1. Fe2O3 [C2/m], ion: H, by: interstitial, directions: 1: a learned potential (on structures that it relaxed and DFT didn't) hydrogen interstitial migration energy along the most favorable pathway (machine-learning potential) 0.49 eV